First-principles data

We ran r²SCAN+D4 on monoclinic PtIBr (P21/c) and found that its net magnetization is 0.00 Bohr magnetons per atom.
When an ultrathin sheet of trigonal HfSeTe (P3m1) (1L nanosheet) is calculated with PBE+D3(BJ), the cleavage energy is 0.45 J m⁻².